DFT results

When Si in Pd at 400 K is calculated with DFT-r2SCAN, the free energy of segregation to grain boundaries is -1.371 eV, the segregation energy at the deepest site is -1.744 eV and the volume added per dissolved atom is -3.550 Å³.